Crystal & Symmetry & Case & Method & Lowest optical phonon at the zone centre (negative if imaginary) [cm⁻¹] \\
\hline
AuAsTe$_4$ & C2/m, #12 & at 6 GPa & r²SCAN & 54.66 \\